Computed values

| formula | space group | functional | least vertical distance from the electrons' band to the next, near its edge, in HSE06, up to 5 eV [eV] |
|---|---|---|---|
| ZnBe2Te3 | #9 | HSE | 0.27 |